r2SCAN meta-GGA predicts that RbLiOs2O8 (C2/m) has an occupation n_4p per Rb atom of 6.0, an occupied Rb 4p band centre relative to the VBM of -10.61 eV, an occupation n_5d per Os atom of 4.8, an occupied Os 5d band centre relative to the VBM of -7.25 eV, an occupation n_2p per O atom of 4.7 and an occupied O 2p band centre relative to the VBM of -4.77 eV.
r2SCAN meta-GGA predicts that cubic Al2 Np1 (#227) has an occupation n_6d per Np atom of 2.6, an E_F-referenced center of mass of the occupied Np 6d partial DOS of -2.37 eV, an occupation n_5f per Np atom of 4.1, an E_F-referenced center of mass of the occupied Np 5f partial DOS of -1.10 eV, an occupation n_3p per Al atom of 2.0 and an E_F-referenced center of mass of the occupied Al 3p partial DOS of -3.13 eV.
r2SCAN+rVV10 gives monoclinic Br8 Na1 Sb1 Sn2 (#10) an occupation n_5s per Sn atom of 1.9, an occupied Sn 5s band centre relative to the VBM of -5.51 eV, an occupation n_5p per Sn atom of 1.4, an occupation n_5s per Sb atom of 2.0, an occupied Sb 5s band centre relative to the VBM of -8.45 eV and an occupation n_5p per Sb atom of 2.1.
r2SCAN+rVV10 gives Cs3AcU2Te6 (C2/m) an occupation n_5f per U atom of 3.2, an occupied U 5f band centre relative to the VBM of -0.17 eV, an occupation n_5s per Te atom of 1.7, an occupied Te 5s band centre relative to the VBM of -11.13 eV, an occupation n_5p per Te atom of 4.7 and an occupied Te 5p band centre relative to the VBM of -2.62 eV.
r2SCAN meta-GGA gives tetragonal Pt7 Si2 Zr1 (#139) an occupation n_4d per Zr atom of 2.9, an E_F-referenced center of mass of the occupied Zr 4d partial DOS of -3.95 eV, an occupation n_5d per Pt atom of 9.0, an E_F-referenced center of mass of the occupied Pt 5d partial DOS of -4.07 eV, an occupation n_3p per Si atom of 2.8 and an E_F-referenced center of mass of the occupied Si 3p partial DOS of -5.56 eV.
r2SCAN meta-GGA gives AgScGeS3 (Cmcm) an occupation n_4d per Ag atom of 9.7, an occupied Ag 4d band centre relative to the VBM of -3.88 eV, an occupation n_3d per Sc atom of 1.6, an occupation n_4s per Ge atom of 1.8, an occupied Ge 4s band centre relative to the VBM of -7.05 eV and an occupation n_4p per Ge atom of 2.0.
r2SCAN+U predicts that tetragonal Ge1 Mn1 O6 Sn1 (#102) has an occupation n_3d per Mn atom of 4.7, an occupied Mn 3d band centre relative to the VBM of -4.40 eV, an occupation n_5s per Sn atom of 0.6, an occupied Sn 5s band centre relative to the VBM of -7.04 eV, an occupation n_5p per Sn atom of 0.8 and an occupied Sn 5p band centre relative to the VBM of -4.58 eV.
r2SCAN meta-GGA predicts that monoclinic Cs1 In1 K2 O3 (#12) has an occupation n_5p per Cs atom of 5.9, an occupied Cs 5p band centre relative to the VBM of -7.34 eV, an occupation n_3p per K atom of 6.0, an occupied K 3p band centre relative to the VBM of -12.75 eV, an occupation n_5s per In atom of 0.7 and an occupied In 5s band centre relative to the VBM of -4.16 eV.
r2SCAN meta-GGA gives hexagonal ytterbium dihydride (#194) an occupation n_5d per Yb atom of 1.7, an E_F-referenced center of mass of the occupied Yb 5d partial DOS of -4.99 eV, an occupation n_4f per Yb atom of 13.8, an E_F-referenced center of mass of the occupied Yb 4f partial DOS of -0.53 eV, an occupation n_1s per H atom of 1.1 and an E_F-referenced center of mass of the occupied H 1s partial DOS of -5.36 eV.
r2SCAN meta-GGA gives Ti4BBi2 (I4/m) an occupation n_3d per Ti atom of 2.9, an E_F-referenced center of mass of the occupied Ti 3d partial DOS of -1.54 eV, an occupation n_2p per B atom of 2.7, an E_F-referenced center of mass of the occupied B 2p partial DOS of -3.20 eV, an occupation n_6s per Bi atom of 1.7 and an E_F-referenced center of mass of the occupied Bi 6s partial DOS of -11.35 eV.
r2SCAN+rVV10 predicts that orthorhombic C5H2Cl2N4 (#19) has an occupation n_2p per C atom of 2.3, an occupied C 2p band centre relative to the VBM of -5.55 eV, an occupation n_1s per H atom of 0.6, an occupied H 1s band centre relative to the VBM of -7.20 eV, an occupation n_2p per N atom of 3.7 and an occupied N 2p band centre relative to the VBM of -4.19 eV.
r2SCAN+U gives NaIn2PuBr6 (R3) an occupation n_4p per Br atom of 5.4 and an occupied Br 4p band centre relative to the VBM of -2.12 eV.
r2SCAN+rVV10 predicts that monoclinic C22H18Cl4O4 (#12) has an occupation n_2p per C atom of 2.7, an occupied C 2p band centre relative to the VBM of -5.53 eV, an occupation n_1s per H atom of 0.6, an occupied H 1s band centre relative to the VBM of -5.69 eV, an occupation n_2p per O atom of 4.6 and an occupied O 2p band centre relative to the VBM of -4.91 eV.
r2SCAN+U predicts that monoclinic strontium molybdate(IV) (#12) has an occupation n_4d per Mo atom of 3.8, an occupied Mo 4d band centre relative to the VBM of -4.26 eV, an occupation n_2p per O atom of 5.1 and an occupied O 2p band centre relative to the VBM of -4.24 eV.
r2SCAN meta-GGA predicts that rhombohedral N8 Na3 Pa3 U1 (#166) has an occupation n_6d per Pa atom of 2.0, an occupied Pa 6d band centre relative to the VBM of -2.43 eV, an occupation n_5f per Pa atom of 1.6, an occupied Pa 5f band centre relative to the VBM of -1.14 eV, an occupation n_6d per U atom of 2.0 and an occupied U 6d band centre relative to the VBM of -2.60 eV.
r2SCAN meta-GGA gives Sr2BiCmO6 (P21/c) an occupation n_6s per Bi atom of 1.0, an occupied Bi 6s band centre relative to the VBM of -9.32 eV, an occupation n_6p per Bi atom of 1.1, an occupied Bi 6p band centre relative to the VBM of -4.72 eV, a Cm 6d orbital occupancy per atom of 1.3 and a center of gravity of occupied Cm 6d states relative to the valence band edge E_v of -3.24 eV.